Simulation summary

Cl6CrK2Mn (I4/m, #87)
functional: r2SCAN+U+rVV10
electron occupation of the 3p subshell per potassium atom: 6.0
occupied K 3p band centre relative to the VBM: -13.31 eV
electron occupation of the 3d subshell per manganese atom: 5.2
occupied Mn 3d band centre relative to the VBM: -4.02 eV
electron occupation of the 3d subshell per chromium atom: 4.6
occupied Cr 3d band centre relative to the VBM: -1.85 eV

Cu2NiSr (R-3m, #166)
functional: r²SCAN
dNN(Ni–Cu): 2.40 angstrom
dNN(Sr–Cu): 2.94 angstrom

Cu2ZnSiSeS3 (Cm)
functional: r²SCAN
energy separation ΔE to the next valence band: 0.01 eV

Ag2Se2SnTe (Cmc21, #36), holes in the valence band
functional: r2SCAN+SOC
remark: The undoped crystal's own electrons and holes change the coefficient by 10 μV/K or more up to 10¹⁸ per cm³ at 300 K, up to 10¹⁹ at 600 K and up to 10²⁰ at 900 K, and the second set's often at heavier doping and lower temperature too. Those values, of which some even have their sign reversed, hang on the gap, and on giving electrons and holes the same relaxation time. r2SCAN usually makes a gap too narrow. HSE06 gives these bands a gap of 0.63 eV
maximum power factor per unit relaxation time (PF/τ) for Seebeck magnitudes ≥ 100 μV/K at 300 K: 5.4 ×10¹⁰ W/(m K² s)

Al (100) on a Zn3P2 (001) substrate
functional: r2SCAN+rVV10
remark: this method failed a lab check: work of separation
interfacial work of separation: 0.988 J m⁻²

Ba2FeS5Sb (Pnma, #62)
functional: r2SCAN+rVV10
zz component of the Sb electric-field-gradient tensor in its principal axis system: -21.6 ×10²¹ V/m²
antimony electric field gradient (EFG) asymmetry parameter: 0.35
Sb quadrupolar coupling constant CQ (absolute value): 283 MHz
position of the highest-frequency peak in the antimony NQR spectrum: 83.1 MHz

C3Ga3Hf4Ti2 (C2/c, #15)
functional: r²SCAN
unscreened plasma frequency: 3.75 eV
vF,rms: 5.19 ×10⁵ m/s
electrical resistivity times electron MFP: 19.2 ×10⁻¹⁶ Ω m²
minimum plasma frequency: 1.76 eV
ħω_p (max): 4.43 eV
product of resistivity and electron mean free path along the most favourable axis: 14.1 ×10⁻¹⁶ Ω m²

D022 Pd3V, double counting: fixed, kelvin: 600
functional: PBEsol+DMFT at 600 K with a fixed double counting, paramagnetic
DMFT-calculated electronic gap of the paramagnet: 0.0 eV
correlation-induced mass enhancement calculated with DMFT: 1.70
Sommerfeld coefficient γ per formula unit from DMFT: 14.3 mJ/(mol K²)
maximum persistent local moment μ_loc (one Cartesian component, paramagnetic DMFT): 0.90 μB
maximum instantaneous local moment along a single axis (DMFT): 2.15 μB

MnFe2Sn3 (Cmmm)
functional: r²SCAN
S11 at 0 K: 6.65 1/TPa
S22 at 0 K: 7.90 1/TPa
S33 at 0 K: 6.48 1/TPa
S12 at 0 K: -1.93 1/TPa
S13 at 0 K: -0.69 1/TPa
S23 at 0 K: -0.82 1/TPa

crystalline AgW/amorphous Al2O3 gate stack
functional: r²SCAN
remark: a learned potential made the glass; this method failed its lab check
effective work function (EWF): 3.974 eV

BaCaCuSi3 (Fmmm)
functional: r²SCAN
optical dielectric constant (real part, 633 nm): 8.5
imaginary part of the dielectric function at 633 nm: 12

AlScZnZr (P4mm, #99)
functional: r²SCAN
Sc-3d N(EF) per eV per Sc atom: 0.57
Zr-4d N(EF) per eV per Zr atom: 0.43
Zn-3d N(EF) per eV per Zn atom: 0.007
Al-3p N(EF) per eV per Al atom: 0.063